Computed values

Formula, Symmetry, Method, Remark, Formation energy [eV/atom], measured
Y5Si2Sb, I4/mcm, r²SCAN, -, -0.86, -
orthorhombic K6Hg3PbSn2, No. 63, r2SCAN+rVV10, -, -0.29, -
CaAl2Si2-type BaMg2As2, -, LDA, doubtful: it includes the strain energy of another functional's geometry, -1.03, -
tetragonal W3NbSi8, No. 123, PET-OMAD-S (machine-learned potential), -, -0.48, -
tetragonal Ti4Mo4C3N, No. 107, BEEF-vdW, -, -0.67, -
Hf2Te, I4/mmm, PET-OMat-S (machine-learned potential), -, -0.29, -
hexagonal FeRh6Pt, No. 187, r²SCAN, -, -0.04, -
rock-salt CaTe, -, PBE+D3, -, -1.70, "formation enthalpy = -65 kcal/mol (NaCl type, 298 K)"
RbLuMgS3, Cmcm, r²SCAN, -, -1.91, -
Sr7Ge3, P63mc, r²SCAN, -, -0.52, -
tetragonal IrO2, No. 136, GGA-PBE, -, -0.80, "formation enthalpy = -249.4 kJ/mol (tetragonal, 298 K)"
tetragonal Sr4CdS5, No. 139, PET-OMat-S (machine-learned potential), -, -1.79, -